DFT results

diffusion Monte Carlo on cohesion (with LDA's fixed nodes) run on α-AlF3 finished: DMC cohesive energy = 5.47 eV atom⁻¹ [experiment: cohesive energy = 2067.5 kJ/mol, or 5.3571 eV per atom (298 K, standard enthalpy of atomisation)]
r2SCAN+U run on (010) Ba4 Fe2 O11 Y2 surface (space group Pmc21), top layer O, then 2 O finished: surface energy per unit area = 0.82 J/m2
G0W0 with spin-orbit coupling run on Ga4 Ge1 Sb2 Te1 (space group I-4) finished: calculated bandgap energy = 0.68 eV
r2SCAN+rVV10 run on (101) Sb1 Sc4 Te4 surface (space group C2/m), top layer Sb1 Sc4 Te4, then Sb1 Sc4 Te4 finished: surface energy per unit area = 0.57 J/m2
r2SCAN+U and HSE06 run on Na2NiFeF7 weberite (remark: has imaginary modes) finished: optical dielectric constant = 2.18, refraction index = 1.48, birefringence Δn = 0.028, below-bandgap Fresnel reflectance = 0.037, electronic polarizability α_e = 9.27 Å³ per formula unit, frequency of the highest polar LO mode = 611 cm^-1
DFT (r2SCAN) run on (10-10) Co17 Zr2 surface (space group R-3m) finished: surface energy per unit area = 2.37 J/m2
DFT (r2SCAN) run on Ti2NbRu3 (space group P4/mmm) finished: interband part of Im ε(ω) at a photon energy of 0.5 eV = 63, interband part of Im ε(ω) at a photon energy of 0.75 eV = 57, interband part of Im ε(ω) at a photon energy of 1 eV = 33, interband part of Im ε(ω) at a photon energy of 1.25 eV = 23, interband part of Im ε(ω) at a photon energy of 1.5 eV = 24, interband part of Im ε(ω) at a photon energy of 2 eV = 30
PBEsol+D3 run on Na1 P2 Rb1 Zn2 (space group P-3m1) finished: calculated E_g^dir = 1.103 eV
DFT (r2SCAN) run on Al3 Zn5 (space group Cmmm) finished: interband part of Im ε(ω) at a photon energy of 0.5 eV = 111, interband part of Im ε(ω) at a photon energy of 0.75 eV = 27, interband part of Im ε(ω) at a photon energy of 1 eV = 11, interband part of Im ε(ω) at a photon energy of 1.25 eV = 6.3, interband part of Im ε(ω) at a photon energy of 1.5 eV = 5.0, interband part of Im ε(ω) at a photon energy of 2 eV = 16
r2SCAN with HSE06 band edges run on Ca2 Li4 Mg1 N6 Si2 (space group C2/m), sodium incorporated on the calcium sublattice, in the growth limit that most favours this defect (remark: further charges may be stable) finished: ΔE_f(q = 0) with the Fermi energy at the VBM = 1.61 eV, ΔE_f(q = -1) with the Fermi energy at the VBM = 2.47 eV
evGW@r2SCAN run on As4Te5 (space group P21/m) finished: calculated E_g^dir = 1.683 eV
harmonic phonons in HSE06 (as a correction to r2SCAN's, with PBEsol+U's Born charges) run on B1 Fe1 Mg1 O4 (space group Pnma) finished: HSE06-calculated single-axis √⟨u²⟩ of Mg at T = 298 K = 0.074 Å, mean vibration frequency ⟨ω⟩ of magnesium atoms at the HSE06 level = 318 cm^-1